DFT results

SnSi2CGe2 (No. 44) / WC / unit cell volume 233.1 Å³ / number of formula units Z 2
Sn3Ge3SeS3Te2 (No. 8) / DFT-PBEsol / cell volume 583.0 Å³ / number of atoms in the cell 24
SrCuFeS3 (Cmcm) / DFT-r2SCAN / unit-cell volume 455.8 Å³ / number of formula units Z 4
RuCoAs (P4/nmm) / DFT (LDA) / cell volume (Z = 2) 75.13 Å³
K2MoTe4 (I-42m) / DFT-PBE / conventional cell volume (14 atoms) 607.6 Å³ / volume per atom 43.40 Å³
Cd (No. 139) / PET-OMat-S (machine-learned potential) / unit cell volume 46.38 Å³ / number of atoms in the cell 2 / volume per atom 23.19 Å³
Rb6MoN4 (No. 186) / r2SCAN+rVV10 / unit cell volume (22 atoms) 506.4 Å³ / volume per atom 23.02 Å³
Pd2GeSi (No. 11) / PET-OMat-S (machine-learned potential) / volume of the unit cell 127.1 Å³ / number of formula units Z 2
Ba2ReO5(OH) (No. 8) / DFT-r2SCAN / unit cell volume (20 atoms) 291.8 Å³
LaY2Co2B2P3 (No. 139) / PET-OMat-S (machine-learned potential) / volume of the conventional unit cell 345.5 Å³ / number of atoms in the cell 20
rock-salt ScSb (No. 225) / DFT-PBE / conventional cell volume 204.4 Å³ / number of atoms in the cell 8 / volume per atom 25.55 Å³
Pd5Ag (No. 123) / DFT-PBEsol / cell volume V 89.23 Å³ / number of atoms in the cell 6
trigonal Te (P3121) / DFT-PBE / unit-cell volume 104.2 Å³ / number of atoms in the cell 3 / volume per atom 34.73 Å³
SrPb3O4 (P-62c) / DFT-r2SCAN / volume of the unit cell (Z = 2) 315.2 Å³
VTa2N3 (No. 155) / PET-MAD-S 1.6 (machine-learned potential) / unit cell volume (hexagonal axes) 182.9 Å³ / number of formula units Z 3
Cr5B3 (No. 140) / PET-OMAD-S (machine-learned potential) / unit cell volume 285.8 Å³ / number of atoms in the cell 32